At the r2SCAN meta-GGA level, CsCl-type ZnLa (Pm-3m) shows a volume of the unit cell (2 atoms) of 52.85 Å³. At the MACE-MPA-0 (machine-learned potential) level, VTiHf$_2$O$_8$ (P-42m) shows a unit cell volume of 126.6 Å³ and a number of atoms in the cell of 12. At the r2SCAN meta-GGA level, Pd$_7$CaTe$_2$ (I4/mmm) shows a cell volume V (20 atoms) of 375.8 Å³. At the r2SCAN meta-GGA level, SrGa3Ge (I4mm) shows a unit cell volume (10 atoms) of 215.1 Å³. According to PET-OMat-S (machine-learned potential), half-Heusler ScAuSn (F-43m) has a unit cell volume of 276.0 Å³, a number of atoms in the cell of 12 and a volume per atom of 23.00 Å³. According to r²SCAN+SOC, RuLuNaH$_6$ (F-43m) has a volume of the unit cell of 325.8 Å³ and a number of atoms in the cell of 36. According to PET-MAD-S 1.6+D3(BJ) (machine-learned potential), YHTeSe (Pm) has a unit cell volume of 215.0 Å³ and a number of atoms in the cell of 8. According to PET-MAD-S 1.6 (machine-learned potential), In2Ga2Al2SbN5 (C2) has a unit-cell volume of 703.2 Å³ and a number of formula units Z of 4.